We ran r2SCAN+rVV10 on Ag₂MgSiTe₄ [I4̄2m, tetragonal] and found that its formation energy per atom is -0.3 eV/atom. When Li₂InO₂F [Pmmn, orthorhombic] is calculated with DFT (r2SCAN), the formation energy per atom is -2.3 eV/atom. We ran r2SCAN+SOC on Hf₃Zr₂C₂N₃ [I4mm, tetragonal] (remark: doubtful: it includes the strain energy of another functional's geometry) and found that its formation energy per atom is -1.6 eV/atom. When the palladium vanadium selenide PdVSe₄ [C2/m, monoclinic] is calculated with r2SCAN+rVV10, the formation energy per atom is -0.5 eV/atom. When intermetallic In₄LaCd [P4/mmm, tetragonal] is calculated with SCAN (remark: doubtful: it includes the strain energy of another functional's geometry), the formation energy per atom is -0.3 eV/atom. When the scandium tungsten carbide ScWC [F4̄3m, cubic] is calculated with DFT (r2SCAN), the formation energy per atom is -0.2 eV/atom. When the calcium magnesium oxide Ca₃MgO₄ [Cmmm, orthorhombic] is calculated with DFT (r2SCAN), the formation energy per atom is -3.1 eV/atom. We ran hybrid DFT (HSE06) on orthorhombic BeSiN₂ and found that its formation energy per atom is -1.3 eV/atom. When intermetallic V₂Mo [I4/mmm, tetragonal] is calculated with DFT (PBEsol), the formation energy per atom is -0.1 eV/atom. When the francium lithium sulfide FrLiS [P4/nmm, tetragonal] is calculated with r2SCAN+rVV10, the formation energy per atom is -1.4 eV/atom. When Ti3InGa2 [P4/mmm] is calculated with DFT (LDA), the formation energy per atom is -0.5 eV/atom. When RbSbO₂ [C2/c, monoclinic] is calculated with MACE-MPA-0 (machine-learned potential), the formation energy per atom is -1.7 eV/atom. When the potassium thallium platinum oxide K₃Tl₂PtO₆ [C2/m, monoclinic] is calculated with DFT (r2SCAN), the formation energy per atom is -1.1 eV/atom. When intermetallic YPt₂Au [P4/mmm, tetragonal] is calculated with DFT (r2SCAN), the formation energy per atom is -1.0 eV/atom. We ran DFT (r2SCAN) on AlTa3O9 [Pmc21] and found that its formation energy per atom is -3.0 eV/atom. We ran DFT (r2SCAN) on intermetallic CaYSc [C2/m, monoclinic] and found that its formation energy per atom is 0.1 eV/atom.